FeMo (P4/nmm) by r²SCAN (remark: not the ground state) -> total magnetic moment 2.45 μB/formula unit
KZr2Nb2Ge2O (P4/nmm) by r²SCAN -> total magnetic moment 0.00 μB/formula unit
VMo<sub>3</sub>STe<sub>7</sub> (P3m1, trigonal) by r2SCAN+rVV10 (remark: another spin order may be lower) -> total magnetic moment 0.95 μB/formula unit
KFeIO6 (P312) by r2SCAN+U (remark: the magnetic order is undecided) -> total magnetic moment 4.00 μB/formula unit